Calculated properties

When Sc5Zr2B13 [Pm] is calculated with DFT (r2SCAN), the unit-cell volume (20 atoms) is 214.2 Å³. When MgSn$_5$O$_6$ [P4mm] is calculated with MACE-MPA-0+D3(BJ) (machine-learned potential), the unit-cell volume (Z = 1) is 214.4 Å³ and the volume per atom is 17.87 Å³. When beta-tin Ge [I41/amd] is calculated with DFT (PBEsol), the unit-cell volume is 73.37 Å³, the number of atoms in the cell is 4 and the volume per atom is 18.34 Å³. When Zn$_2$CoO$_3$ [Cmc2$_1$] is calculated with DFT (r2SCAN), the unit-cell volume (Z = 4) is 283.2 Å³ and the volume per atom is 11.80 Å³. We ran r2SCAN+rVV10 on Lu6CoBr10 [P-1] and found that its unit-cell volume (Z = 1) is 484.3 Å³. When CdHg$_5$S$_5$Se [P3m1] is calculated with hybrid DFT (HSE06), the unit-cell volume (Z = 1) is 318.5 Å³. When MoAg [Pm$\bar{3}$m] is calculated with RPBE, the unit-cell volume is 34.04 Å³ and the number of formula units Z is 1. We ran r2SCAN+rVV10 on LiCuGa$_2$Se$_4$ [Pc] and found that its unit-cell volume (16 atoms) is 355.0 Å³. We ran PET-OMat-S (machine-learned potential) on θ-aluminum(III) oxide [C2/m] and found that its unit-cell volume is 193.0 Å³ and its number of atoms in the cell is 20. When Ti$_{15}$IrSi$_{16}$ [Cm] is calculated with DFT (r2SCAN), the unit-cell volume is 937.6 Å³, the number of formula units Z is 2 and the volume per atom is 14.65 Å³. When V$_3$CP [Cmcm] is calculated with PET-OMat-S (machine-learned potential), the unit-cell volume is 227.3 Å³ and the number of atoms in the cell is 20. When ZrTa$_2$B$_6$ [R$\bar{3}$m] is calculated with DFT (PBEsol), the unit-cell volume (hexagonal axes, 27 atoms) is 252.3 Å³ and the volume per atom is 9.343 Å³. When Sr$_2$PdS$_3$ [Immm] is calculated with SevenNet-l3i5 (machine-learned potential), the unit-cell volume (12 atoms) is 295.7 Å³. When W3Pt2N [P4132] is calculated with DFT (r2SCAN), the unit-cell volume is 323.3 Å³, the number of formula units Z is 4 and the volume per atom is 13.47 Å³. When NiIr3Co4 [C222] is calculated with r2SCAN+rVV10, the unit-cell volume (16 atoms) is 194.6 Å³ and the volume per atom is 12.16 Å³. We ran DFT-LDA on VW [Pm$\bar{3}$m] and found that its unit-cell volume is 27.76 Å³ and its number of formula units Z is 1. We ran DFT (r2SCAN) on NaLi$_3$Hg$_2$ [P6/mmm] and found that its unit-cell volume is 129.4 Å³ and its number of formula units Z is 1. When VReP$_2$ [P$\bar{3}$m1] is calculated with r2SCAN+SOC, the unit-cell volume is 54.04 Å³ and the number of formula units Z is 1. We ran DFT (r2SCAN) on Mn4NiZnN2 [P-6m2] and found that its unit-cell volume (8 atoms) is 91.04 Å³ and its volume per atom is 11.38 Å³. When TlHfSe$_2$F [P2$_1$/m] is calculated with r2SCAN+rVV10, the unit-cell volume (Z = 2) is 243.9 Å³ and the volume per atom is 24.39 Å³. We ran DFT (r2SCAN) on ZrTi$_2$O [Cmmm] and found that its unit-cell volume is 118.5 Å³, its number of atoms in the cell is 8 and its volume per atom is 14.81 Å³. We ran r2SCAN+U on CoCl2 [Fd-3m] and found that its unit-cell volume is 1031 Å³ and its number of atoms in the cell is 48. When InGe$_3$N$_3$ [P6$_3$mc] is calculated with DFT (r2SCAN), the unit-cell volume (Z = 2) is 195.4 Å³ and the volume per atom is 13.96 Å³. We ran PET-OMAD-S (machine-learned potential) on Sr$_2$TiPtO$_6$ [Fm$\bar{3}$m] and found that its unit-cell volume is 478.4 Å³, its number of formula units Z is 4 and its volume per atom is 11.96 Å³. When Pb$_2$Se$_2$VO$_8$Cl [P2$_1$] is calculated with DFT (PBEsol), the unit-cell volume (Z = 2) is 433.8 Å³. When Ti$_8$CO [Fm$\bar{3}$m] is calculated with mBEEF, the unit-cell volume (40 atoms) is 581.1 Å³. We ran DFT (r2SCAN) on Pt$_2$In$_3$ [P$\bar{3}$m1] and found that its unit-cell volume is 100.6 Å³, its number of formula units Z is 1 and its volume per atom is 20.13 Å³. We ran DFT (r2SCAN) on LiFeNi$_2$ [Fm$\bar{3}$m] and found that its unit-cell volume (Z = 4) is 176.8 Å³. When LaNiRuSn$_2$ [P4/nmm] is calculated with DFT (PBEsol), the unit-cell volume is 204.5 Å³ and the number of atoms in the cell is 10. When aluminum orthotantalate [C2/c] is calculated with DFT (PBEsol), the unit-cell volume (24 atoms) is 225.6 Å³. We ran DFT (PBE) on Sc$_2$Al$_5$BN$_8$ [P3m1] and found that its unit-cell volume (Z = 1) is 176.8 Å³ and its volume per atom is 11.05 Å³. When nickel disilicide [I4/mcm] is calculated with rVV10, the unit-cell volume (Z = 4) is 153.6 Å³.